Simulation summary

formula	space group	case	method	remark	surface IP [eV]
Ga₂Ge₂O₇	P2₁/c	(010) slab, top layer O, then O and Ga, from the bulk band edges	r2SCAN	-	8.3
NiGaCrO4	P4122	(001) surface	r²SCAN+U	-	5.0
rock-salt magnesium selenide	-	(100) slab, top layer MgSe, then MgSe, from the bulk band edges	HSE06	-	5.7
ordered W₀.₇₅Mo₀.₂₅SeS	P-6m2	(0001) slab, top layer S, then W, S, Se and Mo, from the bulk band edges	r²SCAN+rVV10	-	5.2
BaLa₂ZnO₅	I4/mcm	(102) slab	r2SCAN	-	4.1
La₃WO₆(BO₃)	P6₃	(10-10) slab, top layer 2 O, then O, from the bulk band edges	r2SCAN	-	7.2
InSb₃S₆	P2₁/m	(100) slab, top layer S, then Sb, from the bulk band edges	HSE06	-	5.5
ZrGeO4	I41/a	(001) surface, ending in 2 O over ZrGe, from the bulk band edges	HSE06	-	8.8
Tl₄Ta₂S₁₁	P-1	(001) slab, top layer S, then Tl, from the bulk band edges	r²SCAN+rVV10	-	5.2
silver(I) selenite (Ag₂SeO₃)	P2₁/c	(011) slab	r2SCAN	-	5.6
CuNi₂(PO₄)₂	P2₁/c	(011) slab, top layer Ni, then half a layer of O and O, from the bulk band edges	r²SCAN+U	-	6.5
cubic holmium sesquioxide	-	(110) slab, top layer Ho, then Ho₃O₆, from the bulk band edges	r2SCAN	4f levels left out	5.2